Calculated properties

PBEsol gives hexagonal CuAl₆Ge₂ [P6̄2m, No. 189] a formation enthalpy of -0.01 eV per atom. r2SCAN+U predicts that triclinic CuFeP₂O₇ [P1, No. 1] (remark: without LO-TO splitting) has a highest optical phonon frequency at Γ of 1140 cm^-1. r2SCAN gives tetragonal Fe₃Co (001) [I4/mmm, No. 139] (outermost layer 2 Fe, subsurface FeCo and, on the other side, outermost layer FeCo, subsurface 2 Fe) an averaged surface energy E_surf of 2.74 J/m^2 and an average tensile surface stress (τ_11 + τ_22)/2 of 2.4 N/m. r2SCAN predicts that monoclinic Ba₂(TeO₂)(TeO₃) [Pm, No. 6] (remark: signs depend on the cell's orientation) has a r23 (electronic contribution) of -0.55 pm/V, a r42 (electronic contribution) of -0.61 pm/V, a r13 (electronic contribution) of 0.26 pm/V, a r53 (electronic contribution) of 0.08 pm/V, a r33 (electronic contribution) of 0.37 pm/V and a r62 (electronic contribution) of 0.13 pm/V.